Task: estimate the r2SCAN+rVV10 result for olivine-type Mn₂Se₄Sn (for T = 300 K).
Answer: cubic anharmonicity of the forces at classical thermal amplitudes as a percentage of the harmonic term 20, percentage of the inverse lifetime of heat-carrying phonons due to four-phonon collisions 10 and 100 × κC/(κP + κC) 18

Q: What does r²SCAN give for Be2GeSiP4 (I-4) (at 300 K)?
A: The cubic anharmonicity of the forces at classical thermal amplitudes as a percentage of the harmonic term is 14, the percentage of the inverse lifetime of heat-carrying phonons due to four-phonon collisions is 5 and the 100 × κC/(κP + κC) is 0.00.